CuO (Cccm, no. 66) by HSEsol → total magnetic moment 0.00 μB/formula unit
VMn₂O₄ (Fd-3m, no. 227) by DFT (r2SCAN) (remark: the magnetic order is undecided) → magnetic moment 6.00 μB per formula unit